Calculations on CsReCl6 (space group R-3) with DFT-PBEsol yield a volume of the conventional unit cell (hexagonal axes) of 662.1 Å³, a number of formula units Z of 3 and a volume per atom of 27.59 Å³.

With MACE-MPA-0 (machine-learned potential), we obtain for FeTaO4 (space group C2/m) a unit cell volume (24 atoms) of 318.1 Å³.

Calculations on Li2HgSiS3Se (space group P1) with PET-OMat-S (machine-learned potential) yield a conventional cell volume of 178.3 Å³ and a number of atoms in the cell of 8.

Calculations on NaIrS2 (space group R-3m) with PET-MAD-S 1.6+D3(BJ) (machine-learned potential) yield a unit cell volume (hexagonal axes) of 207.2 Å³, a number of formula units Z of 3 and a volume per atom of 17.26 Å³.

With SevenNet-l3i5 (machine-learned potential), we obtain for tetragonal CrB (space group I41/amd) a conventional cell volume (16 atoms) of 133.9 Å³.

Calculations on La3Cu3Bi4 (space group I-43d) with DFT-r2SCAN yield a conventional cell volume of 1024 Å³ and a number of formula units Z of 4.

Calculations on FeCoNi (space group I4mm) with mBEEF yield a unit cell volume (6 atoms) of 66.22 Å³.

With vdW-DF-cx, we obtain for CaLaPd2As2 (space group P-3m1) a volume of the unit cell (Z = 1) of 128.7 Å³.

With DFT-r2SCAN, we obtain for NbRu2Ni (space group P4/mmm) a unit cell volume (Z = 1) of 54.76 Å³ and a volume per atom of 13.69 Å³.

Calculations on LaPd2As2 (space group I4/mmm) with rSCAN yield a conventional cell volume (Z = 2) of 195.3 Å³.

With DFT-PBEsol, we obtain for ordered Al1.5Ga0.5O3 (space group R3) a cell volume (hexagonal axes, 30 atoms) of 265.8 Å³.

Calculations on GdWB4 (space group P6/mmm) with DFT-r2SCAN yield a unit-cell volume of 60.90 Å³ and a number of formula units Z of 1.

With SevenNet-l3i5 (machine-learned potential), we obtain for SrAgF4 (space group I4/mcm) a unit cell volume (24 atoms) of 386.1 Å³.

Calculations on BaTi3Se6 (space group P-31m) with DFT-PBEsol yield a unit cell volume (Z = 1) of 258.7 Å³.

Calculations on Ag3Sn (space group P63/mmc) with PET-OMat-S (machine-learned potential) yield a cell volume V of 155.7 Å³ and a number of formula units Z of 2.

With rev-vdW-DF2, we obtain for MnTe2 (space group R-3m) a unit cell volume (hexagonal axes) of 455.3 Å³, a number of atoms in the cell of 18 and a volume per atom of 25.29 Å³.